Calculations on BaLaAuO<sub>3</sub> (space group Cmcm) with DFT (r2SCAN) yield a number of electrons in occupied 5p states per Ba atom of 5.8, a centroid of the occupied Ba 5p PDOS (E<sub>VBM</sub> = 0) of -11.15 eV, a number of electrons in occupied 5d states per La atom of 1.3, a centroid of the occupied La 5d PDOS (E<sub>VBM</sub> = 0) of -2.34 eV, a number of electrons in occupied 4f states per La atom of 0.2 and a centroid of the occupied La 4f PDOS (E<sub>VBM</sub> = 0) of -1.17 eV. Calculations on Rb<sub>3</sub>Zn<sub>2</sub>CoF<sub>9</sub> (space group P-3m1) with r²SCAN+U yield a mean atomic volume of 13.9 Å³/atom.